Computed values

Crystal, Space group, Method, ΔH_f [eV per atom]
cubic La4AuGa12, "Im-3m, no. 229", DFT (r2SCAN), -0.60
rhombohedral BaAu9Bi2, "R-3m, no. 166", DFT (r2SCAN), -0.24
tetragonal Ti2MnCu, "P4/mmm, no. 123", DFT (r2SCAN), -0.13
trigonal Mg5O4(OH)2, "P-3m1, no. 164", r2SCAN+rVV10, -2.58
HfZn3Ga3, R-3m, DFT (r2SCAN), -0.19
monoclinic Li2InPaBr8, "P2/m, no. 10", r2SCAN+rVV10, -1.42
trigonal TiWSSe3, "P3m1, no. 156", BEEF-vdW, -0.80
monoclinic K2CeBiSe4, "P2/m, no. 10", r2SCAN+rVV10, -1.48
Rb2CuBi, Cmcm, MACE-MPA-0 (machine-learned potential), -0.20
rhombohedral LiSrP, "R-3m, no. 166", DFT (r2SCAN), -1.06
TiSi2O6, C2/c, DFT (r2SCAN), -3.10
orthorhombic Cu3ScO6, "Cmmm, no. 65", DFT (r2SCAN), -1.38